* BiSb<sub>3</sub>O<sub>4</sub>Br<sub>4</sub> (space group Amm2): r2SCAN+rVV10 calculated band gap E<sub>g</sub> of an isolated single layer 2.12 eV